* MgPdCu (space group Cm): DFT-r2SCAN energy above the convex hull 82 meV atom⁻¹, E_coh 3.63 eV atom⁻¹, density of states at the Fermi level 0.23 per eV per atom, bare linear specific-heat coefficient γb 1.65 mJ/(mol K²), ρ_calc 7.49 g/cm³
* SbAsP2 (space group Cm): r2SCAN+rVV10 heat capacity Cv at 50 K 29.2 J/(mol K), heat capacity Cv at 100 K 55.2 J/(mol K), heat capacity Cv at 200 K 81.2 J/(mol K), heat capacity Cv at 298 K 90.4 J/(mol K), heat capacity Cv at 600 K 97.2 J/(mol K), heat capacity Cv at 1000 K 98.8 J/(mol K)